compound & symmetry & method & remark & result \\
\hline
AgV2O6 & P-1 & r2SCAN+U+rVV10 & - & volume of the unit cell 263.5 Å³; number of formula units Z 2 \\
Fe3O2(BO3) & Pbam & r2SCAN+U & - & unit-cell volume (36 atoms) 360.7 Å³ \\
Sr2PtTeO6 & I4/m & MACE-MPA-0 (machine-learned potential) & - & cell volume V 280.9 Å³; number of atoms in the cell 20 \\
HgSc7N7 & P4/mmm & r²SCAN & - & unit cell volume (Z = 1) 196.2 Å³ \\
Sc2FeRh & Fm-3m & r²SCAN & - & volume of the conventional unit cell 266.9 Å³; number of formula units Z 4; volume per atom 16.68 Å³ \\
MnPd & P4/mmm & optB86b-vdW & - & unit cell volume (2 atoms) 28.49 Å³ \\
K2LiRhH6 & Fm-3m & PBEsol & - & unit-cell volume 464.5 Å³; number of formula units Z 4 \\
SnSSe & P6_3mc & r2SCAN+rVV10 & - & unit cell volume (Z = 2) 148.7 Å³; volume per atom 24.78 Å³ \\
Na2Li2CaP2 & R-3m & LDA & - & unit cell volume (hexagonal axes) 386.8 Å³; number of formula units Z 3 \\
Cr2WNi9 & P-3m1 & PBEsol & - & conventional cell volume (12 atoms) 132.9 Å³ \\
TiNiCu2 & F-43m & HSE06 & - & volume of the unit cell (Z = 4) 199.6 Å³; volume per atom 12.48 Å³ \\
SrAlGaPo4 & I222 & vdW-DF-cx & - & unit cell volume (14 atoms) 480.9 Å³ \\
O3-NaCoO2 & R-3m & PET-OMAD-S+D3(BJ) (machine-learned potential) & - & unit cell volume (hexagonal axes, Z = 3) 108.8 Å³; volume per atom 9.064 Å³ \\
Ti2TaMo & F-43m & r²SCAN & - & cell volume V 269.6 Å³; number of formula units Z 4; volume per atom 16.85 Å³ \\
sodium manganese trifluoride (NaMnF3) & R3c & r2SCAN+U & - & cell volume V (hexagonal axes, Z = 6) 390.9 Å³; volume per atom 13.03 Å³ \\
CuAg4 & P4/nmm & r²SCAN & - & conventional cell volume 161.2 Å³; number of atoms in the cell 10; volume per atom 16.12 Å³ \\
VZnCd2Pb3 & C2/m & r²SCAN & not the ground state & cell volume 353.0 Å³; number of formula units Z 2; volume per atom 25.22 Å³ \\
zinc telluride (ZnTe) & R3m & Stillinger-Weber (force field) & - & unit-cell volume (hexagonal axes) 1022 Å³; number of formula units Z 18 \\
In3AlO6 & R-3 & HSE06 & - & unit cell volume (hexagonal axes) 706.2 Å³; number of formula units Z 6 \\
BaMgYWO6 & Cm & MACE-MPA-0 (machine-learned potential) & - & unit cell volume 279.8 Å³; number of formula units Z 2 \\
ZrV2O & Cmmm & r²SCAN & doubtful & volume of the conventional unit cell (8 atoms) 107.5 Å³ \\
ZrTiCu & Cmmm & PBEsol & - & volume of the unit cell (12 atoms) 201.9 Å³ \\
Hf3Ti3Sb2As & P-62m & r²SCAN & - & cell volume V (9 atoms) 172.3 Å³; volume per atom 19.15 Å³ \\
famatinite Cu3SbS4 & - & r²SCAN & - & unit-cell volume (16 atoms) 309.8 Å³ \\
Cs6TeSO8F2 & F-43m & HSE06 & - & volume of the conventional unit cell 1821 Å³; number of formula units Z 4; volume per atom 25.29 Å³ \\
Ge3Sn3N8 & Pm & LDA & - & unit-cell volume 192.9 Å³; number of formula units Z 1 \\
barium borophosphate (BaBPO5) & P3_221 & HSE06 & - & unit-cell volume (24 atoms) 309.4 Å³ \\
chalcopyrite silver gallium telluride & - & HSE06 & - & volume of the conventional unit cell 493.6 Å³; number of formula units Z 4 \\
MoSiC2 & P-4m2 & PBE & - & unit cell volume (Z = 1) 47.47 Å³; volume per atom 11.87 Å³ \\
Ca3HgTe3Se & Pm-3m & r2SCAN+rVV10 & - & cell volume V (8 atoms) 238.0 Å³ \\
titanium orthosilicate (TiSiO4) & C222_1 & rigid-ion Morse (force field) & - & conventional cell volume (Z = 4) 480.5 Å³ \\
NbCo2Si & Fm-3m & r²SCAN & - & cell volume V 200.6 Å³; number of formula units Z 4; volume per atom 12.54 Å³ \\